{"formula": "Mg6GeSe2S6", "sg": "Fm-3m, #225", "xc": "HSE06", "volume of the unit cell (60 atoms) [Å³]": 1163}
{"formula": "M'-type LuTaO4", "xc": "PBEsol", "unit cell volume (Z = 2) [Å³]": 140.9}